Computed values

Q: What does PBEsol give for NaZn2AlO4 (I-42m, tetragonal)?
A: The conventional cell volume is 188.7 Å³ and the number of formula units Z is 2.

Task: estimate the r2SCAN result for Fe5CoB2 (Amm2, orthorhombic).
Answer: conventional cell volume 159.0 Å³ and number of formula units Z 2

Task: estimate the r2SCAN result for PdPt5 (P4/mmm).
Answer: conventional cell volume (6 atoms) 91.38 Å³

Q: What does r2SCAN+rVV10 give for LuMoN3 (Pna21, orthorhombic)?
A: The conventional cell volume (Z = 4) is 232.8 Å³ and the volume per atom is 11.64 Å³.

Task: estimate the PBEsol result for YGaCl6 (R-3, rhombohedral).
Answer: conventional cell volume (hexagonal axes) 571.8 Å³ and number of atoms in the cell 24

Task: estimate the MACE-MPA-0 (machine-learned potential) result for Pd3Cu2AuIn6 (R-3).
Answer: conventional cell volume (hexagonal axes, Z = 3) 755.0 Å³ and volume per atom 20.97 Å³

Q: What does r2SCAN+rVV10 give for C16H11F3O (P-1, triclinic)?
A: The conventional cell volume is 595.8 Å³, the number of atoms in the cell is 62 and the volume per atom is 9.610 Å³.

Task: estimate the HSE06 result for Ca2AgGaSe4 (I-42m, tetragonal).
Answer: conventional cell volume (16 atoms) 484.8 Å³ and volume per atom 30.30 Å³

Task: estimate the PBEsol result for BaRhCoSb2 (I-4m2).
Answer: conventional cell volume (10 atoms) 228.7 Å³

Task: estimate the PBEsol result for ZrWN2 (P-6m2, hexagonal).
Answer: conventional cell volume 50.28 Å³, number of atoms in the cell 4 and volume per atom 12.57 Å³

Q: What does r2SCAN+U give for Li2TlFeF6 (R-3)?
A: The conventional cell volume (hexagonal axes, Z = 3) is 404.7 Å³.

Q: What does r2SCAN give for Be4GaO4N (Imm2)?
A: The conventional cell volume is 156.8 Å³, the number of atoms in the cell is 20 and the volume per atom is 7.840 Å³.

Task: estimate the r2SCAN result for Pt2HfSi (Cmcm, orthorhombic).
Answer: conventional cell volume 253.6 Å³ and number of formula units Z 4

Task: estimate the SevenNet-0 (machine-learned potential) result for SrTiN2 (P4/nmm, tetragonal).
Answer: conventional cell volume 118.2 Å³, number of formula units Z 2 and volume per atom 14.77 Å³

Q: What does PET-OMAD-S (machine-learned potential) give for fluorite-type AuIn2?
A: The conventional cell volume (Z = 4) is 279.6 Å³.

Q: What does r2SCAN+rVV10 give for 2H-tungsten sulfide selenide (P63mc, hexagonal)?
A: The conventional cell volume is 115.8 Å³ and the number of formula units Z is 2.

Q: What does PBEsol+U give for Ba2SnTiO6 (Fm-3m, cubic)?
A: The conventional cell volume (40 atoms) is 542.0 Å³.

Task: estimate the PET-OMAD-S (machine-learned potential) result for AlSc4InN6 (C2/m, monoclinic).
Answer: conventional cell volume 262.6 Å³ and number of atoms in the cell 24

Q: What does r2SCAN give for Bi3Re3O11 (Pn-3, cubic)?
A: The conventional cell volume is 826.2 Å³ and the number of formula units Z is 4.

Task: estimate the PBEsol result for La2Ru4ZnSi3 (P-4m2, tetragonal).
Answer: conventional cell volume (Z = 1) 173.6 Å³

Q: What does PBEsol give for Fe3Ir2Pt4Ni3 (P2/m, monoclinic)?
A: The conventional cell volume is 156.1 Å³, the number of formula units Z is 1 and the volume per atom is 13.01 Å³.

Q: What does optB88-vdW give for Li4Sr3SnGeN6 (Cm, monoclinic)?
A: The conventional cell volume is 424.8 Å³ and the number of atoms in the cell is 30.

Task: estimate the r2SCAN+rVV10 result for Co2Pd3Pt3 (Fmmm).
Answer: conventional cell volume 453.5 Å³ and number of formula units Z 4

Q: What does r2SCAN+rVV10 give for Rh2Se3 (Pbcn)?
A: The conventional cell volume (Z = 4) is 362.6 Å³.

Q: What does r2SCAN+rVV10 give for Ho2Se3 (diholmium triselenide) (Fddd, orthorhombic)?
A: The conventional cell volume (Z = 16) is 2226 Å³.

Q: What does r2SCAN give for LaZrPd2Sb2 (P-3m1)?
A: The conventional cell volume (Z = 1) is 136.0 Å³.

Q: What does r2SCAN+rVV10 give for CaZnAsF (P4/nmm, tetragonal)?
A: The conventional cell volume (Z = 2) is 136.4 Å³.

Q: What does SevenNet-0 (machine-learned potential) give for LiAg3 (I4/mmm)?
A: The conventional cell volume (Z = 2) is 138.5 Å³.

Task: estimate the SevenNet-l3i5 (machine-learned potential) result for TiCr3CuTe8 (R3m, rhombohedral).
Answer: conventional cell volume (hexagonal axes, 39 atoms) 1026 Å³ and volume per atom 26.31 Å³

Task: estimate the PET-OMat-S (machine-learned potential) result for AuCu2Zn (Pmmm, orthorhombic).
Answer: conventional cell volume (4 atoms) 55.95 Å³

Task: estimate the r2SCAN+rVV10 result for LiYOS (P4/nmm, tetragonal).
Answer: conventional cell volume 124.0 Å³ and number of formula units Z 2

Task: estimate the r2SCAN+rVV10 result for Ca2IrSi (R3m).
Answer: conventional cell volume (hexagonal axes, 12 atoms) 329.5 Å³